First-principles data

HfZrS (space group #12) / DFT (r2SCAN) / N(EF) 0.27 per eV per atom
Mg₃N₂ (space group #167) / DFT-PBEsol / mean atomic volume 12 Å³ per atom
KS₂O₃ (space group #9), V_S, site 4a at 0.38 0.14 0.84, in the growth that favours it most / r2SCAN with HSE06 band edges (remark: further charges may be stable) / charge-state 0 formation energy (EF at the VB maximum) 0.52 eV / charge-state -1 formation energy (EF at the VB maximum) 4.16 eV / charge-state -2 formation energy (EF at the VB maximum) 7.95 eV
C₃H₃LiMnO₆ (space group #198) / r2SCAN+U+rVV10 and HSE06 / elastic tensor component C11 40.3 GPa / elastic tensor component C12 6.4 GPa / elastic tensor component C44 9.7 GPa